First-principles data

r²SCAN predicts that Zn$_2$Ga$_6$Al (space group R3) has a number of 3p electrons per aluminum atom in filled states of 2.1 and an occupied Al 3p band center relative to the Fermi level of -3.95 eV. r²SCAN predicts that SrYCuS$_3$ (space group P2$_1$/m) has a number of 4d electrons per yttrium atom in filled states of 1.8, a number of 3d electrons per copper atom in filled states of 9.7, a VBM-referenced center of mass of the occupied Cu 3d partial DOS of -2.05 eV, a number of 3p electrons per sulfur atom in filled states of 5.0 and a VBM-referenced center of mass of the occupied S 3p partial DOS of -3.23 eV. r²SCAN gives SrZrO$_3$ (space group C2/m) a number of 4d electrons per zirconium atom in filled states of 1.8, a VBM-referenced center of mass of the occupied Zr 4d partial DOS of -2.69 eV, a number of 2p electrons per oxygen atom in filled states of 5.1 and a VBM-referenced center of mass of the occupied O 2p partial DOS of -1.63 eV. r²SCAN predicts that TiRh4Pt4 (space group Cm) has a number of 3d electrons per titanium atom in filled states of 2.7, an occupied Ti 3d band center relative to the Fermi level of -2.64 eV, a number of 4d electrons per rhodium atom in filled states of 8.2, an occupied Rh 4d band center relative to the Fermi level of -2.75 eV, a number of 5d electrons per platinum atom in filled states of 8.9 and an occupied Pt 5d band center relative to the Fermi level of -3.82 eV. r²SCAN gives LaPt2AuSi (space group P4/nmm) a number of 5d electrons per gold atom in filled states of 9.7, an occupied Au 5d band center relative to the Fermi level of -4.59 eV, a number of 3p electrons per silicon atom in filled states of 2.8 and an occupied Si 3p band center relative to the Fermi level of -4.43 eV. r²SCAN gives KCuMnSe$_3$ (space group P2$_1$/m) a number of 3p electrons per potassium atom in filled states of 6.0, an occupied K 3p band center relative to the Fermi level of -14.38 eV, a number of 3d electrons per copper atom in filled states of 9.7, an occupied Cu 3d band center relative to the Fermi level of -2.49 eV, a number of 3d electrons per manganese atom in filled states of 5.3 and an occupied Mn 3d band center relative to the Fermi level of -3.65 eV. r²SCAN gives ScCrRh$_4$In$_2$ (space group P4/mmm) a number of 5s electrons per indium atom in filled states of 1.1, an occupied In 5s band center relative to the Fermi level of -6.47 eV, a number of 5p electrons per indium atom in filled states of 2.2 and an occupied In 5p band center relative to the Fermi level of -3.46 eV. r²SCAN gives Mn$_5$Sb$_4$ (space group P$\bar{6}$m2) a number of 3d electrons per manganese atom in filled states of 5.7, an occupied Mn 3d band center relative to the Fermi level of -3.09 eV, a number of 5s electrons per antimony atom in filled states of 1.8, an occupied Sb 5s band center relative to the Fermi level of -9.82 eV, a number of 5p electrons per antimony atom in filled states of 3.8 and an occupied Sb 5p band center relative to the Fermi level of -3.42 eV. r²SCAN gives VFePdPt (space group I-4m2) a number of 5d electrons per platinum atom in filled states of 9.0 and an occupied Pt 5d band center relative to the Fermi level of -3.99 eV. r²SCAN predicts that ThZrF$_8$ (space group P2$_1$/c) has a number of 6d electrons per thorium atom in filled states of 1.1, a VBM-referenced center of mass of the occupied Th 6d partial DOS of -2.80 eV, a number of 5f electrons per thorium atom in filled states of 0.5, a VBM-referenced center of mass of the occupied Th 5f partial DOS of -1.90 eV, a number of 4d electrons per zirconium atom in filled states of 1.4 and a VBM-referenced center of mass of the occupied Zr 4d partial DOS of -2.94 eV. r2SCAN+rVV10 gives C$_{14}$H$_{14}$Cl$_4$O (space group P$\bar{1}$) a number of 2p electrons per carbon atom in filled states of 2.7, a VBM-referenced center of mass of the occupied C 2p partial DOS of -4.86 eV, a number of 1s electrons per hydrogen atom in filled states of 0.7, a VBM-referenced center of mass of the occupied H 1s partial DOS of -5.02 eV, a number of 2p electrons per oxygen atom in filled states of 4.6 and a VBM-referenced center of mass of the occupied O 2p partial DOS of -3.56 eV. r²SCAN predicts that HfZrPdAg (space group P4mm) has a number of 4d electrons per silver atom in filled states of 9.7 and an occupied Ag 4d band center relative to the Fermi level of -5.37 eV. r²SCAN predicts that KAg2AlF6 (space group R-3) has a number of 3p electrons per potassium atom in filled states of 6.0, a VBM-referenced center of mass of the occupied K 3p partial DOS of -10.99 eV, a number of 4d electrons per silver atom in filled states of 10, a VBM-referenced center of mass of the occupied Ag 4d partial DOS of -0.45 eV, a number of 3p electrons per aluminum atom in filled states of 0.5 and a VBM-referenced center of mass of the occupied Al 3p partial DOS of -4.63 eV. r²SCAN gives Zr5C3As2 (space group R-3m) a number of 4d electrons per zirconium atom in filled states of 2.9, a number of 2p electrons per carbon atom in filled states of 3.3, an occupied C 2p band center relative to the Fermi level of -2.96 eV, a number of 4s electrons per arsenic atom in filled states of 1.5, an occupied As 4s band center relative to the Fermi level of -10.96 eV and a number of 4p electrons per arsenic atom in filled states of 3.8. r²SCAN gives Nb$_9$Ni$_4$Ge (space group I4/mcm) a number of 4d electrons per niobium atom in filled states of 4.3, an occupied Nb 4d band center relative to the Fermi level of -2.21 eV, a number of 3d electrons per nickel atom in filled states of 8.7, an occupied Ni 3d band center relative to the Fermi level of -2.32 eV, a number of 4s electrons per germanium atom in filled states of 1.2 and an occupied Ge 4s band center relative to the Fermi level of -9.68 eV. r²SCAN predicts that CaYCo$_4$Ge$_4$ (space group P4/mmm) has a number of 4d electrons per yttrium atom in filled states of 2.2, an occupied Y 4d band center relative to the Fermi level of -2.93 eV, a number of 3d electrons per cobalt atom in filled states of 8.0, an occupied Co 3d band center relative to the Fermi level of -2.01 eV, a number of 4s electrons per germanium atom in filled states of 1.4 and an occupied Ge 4s band center relative to the Fermi level of -9.35 eV. r²SCAN predicts that Sr$_2$ZnGeN (space group P2$_1$/m) has a number of 2p electrons per nitrogen atom in filled states of 4.8 and an occupied N 2p band center relative to the Fermi level of -1.58 eV. r2SCAN+rVV10 gives CsPaOBr4 (space group C2/m) a number of 2p electrons per oxygen atom in filled states of 4.4, a VBM-referenced center of mass of the occupied O 2p partial DOS of -3.10 eV, a number of 4p electrons per bromine atom in filled states of 5.3 and a VBM-referenced center of mass of the occupied Br 4p partial DOS of -1.09 eV. r²SCAN gives CrMnAl24 (space group C2/m) a number of 3d electrons per chromium atom in filled states of 5.6, an occupied Cr 3d band center relative to the Fermi level of -1.61 eV, a number of 3d electrons per manganese atom in filled states of 6.1, an occupied Mn 3d band center relative to the Fermi level of -1.96 eV, a number of 3p electrons per aluminum atom in filled states of 2.1 and an occupied Al 3p band center relative to the Fermi level of -4.07 eV. r²SCAN gives BaCu$_5$In (space group I$\bar{4}$m2) a number of 5p electrons per barium atom in filled states of 6.0, an occupied Ba 5p band center relative to the Fermi level of -13.20 eV, a number of 3d electrons per copper atom in filled states of 9.8, an occupied Cu 3d band center relative to the Fermi level of -2.86 eV, a number of 5s electrons per indium atom in filled states of 1.4 and an occupied In 5s band center relative to the Fermi level of -6.04 eV. r²SCAN gives HfTe$_3$O$_8$ (space group Ia$\bar{3}$) a number of 2p electrons per oxygen atom in filled states of 5.0 and a VBM-referenced center of mass of the occupied O 2p partial DOS of -2.32 eV. r2SCAN+U gives NaNiF3 (space group Cmcm) a number of 3d electrons per nickel atom in filled states of 8.2, a VBM-referenced center of mass of the occupied Ni 3d partial DOS of -1.61 eV, a number of 2p electrons per fluorine atom in filled states of 5.8 and a VBM-referenced center of mass of the occupied F 2p partial DOS of -2.83 eV. r²SCAN gives Ag3F4 (space group I4/mmm) a number of 4d electrons per silver atom in filled states of 9.7, an occupied Ag 4d band center relative to the Fermi level of -1.83 eV, a number of 2p electrons per fluorine atom in filled states of 5.7 and an occupied F 2p band center relative to the Fermi level of -3.89 eV. r²SCAN gives CaMgGa$_4$ (space group Immm) a number of 4s electrons per gallium atom in filled states of 1.2, an occupied Ga 4s band center relative to the Fermi level of -6.69 eV, a number of 4p electrons per gallium atom in filled states of 2.5 and an occupied Ga 4p band center relative to the Fermi level of -3.23 eV. r²SCAN gives Cu$_{13}$CrGe$_3$S$_{16}$ colusite a number of 4p electrons per germanium atom in filled states of 2.2, a number of 3p electrons per sulfur atom in filled states of 4.8 and an occupied S 3p band center relative to the Fermi level of -4.17 eV. r²SCAN gives NbCrAlC (space group P6$_3$mc) a number of 2p electrons per carbon atom in filled states of 3.2 and an occupied C 2p band center relative to the Fermi level of -4.53 eV. r²SCAN predicts that Sc$_2$CuGa$_2$ (space group C2/m) has a number of 3d electrons per scandium atom in filled states of 1.8, an occupied Sc 3d band center relative to the Fermi level of -1.66 eV, a number of 3d electrons per copper atom in filled states of 9.7, an occupied Cu 3d band center relative to the Fermi level of -3.47 eV, a number of 4s electrons per gallium atom in filled states of 1.2 and an occupied Ga 4s band center relative to the Fermi level of -6.59 eV. r²SCAN gives CrNi2Pt (space group P4/mmm) a number of 3d electrons per chromium atom in filled states of 5.0, an occupied Cr 3d band center relative to the Fermi level of -2.37 eV, a number of 3d electrons per nickel atom in filled states of 8.8, an occupied Ni 3d band center relative to the Fermi level of -1.92 eV, a number of 5d electrons per platinum atom in filled states of 9.0 and an occupied Pt 5d band center relative to the Fermi level of -4.16 eV. r²SCAN predicts that KHg(HF$_2$)F$_4$ (space group P$\bar{1}$) has a number of 2p electrons per fluorine atom in filled states of 5.6 and a VBM-referenced center of mass of the occupied F 2p partial DOS of -1.88 eV. r²SCAN predicts that tetragonal BaNi2As2 (space group I4/mmm) has a number of 5p electrons per barium atom in filled states of 6.0, an occupied Ba 5p band center relative to the Fermi level of -13.87 eV, a number of 3d electrons per nickel atom in filled states of 8.9, an occupied Ni 3d band center relative to the Fermi level of -2.14 eV, a number of 4s electrons per arsenic atom in filled states of 1.7 and an occupied As 4s band center relative to the Fermi level of -11.54 eV. r²SCAN gives CaScRuO$_6$ (space group P$\bar{3}$1c) a number of 3d electrons per scandium atom in filled states of 1.2, an occupied Sc 3d band center relative to the Fermi level of -3.15 eV, a number of 4d electrons per ruthenium atom in filled states of 5.2, an occupied Ru 4d band center relative to the Fermi level of -5.61 eV, a number of 2p electrons per oxygen atom in filled states of 4.8 and an occupied O 2p band center relative to the Fermi level of -2.70 eV. r²SCAN predicts that olivine-type Na$_2$BeF$_4$ has a number of 2p electrons per fluorine atom in filled states of 5.7 and a VBM-referenced center of mass of the occupied F 2p partial DOS of -1.19 eV.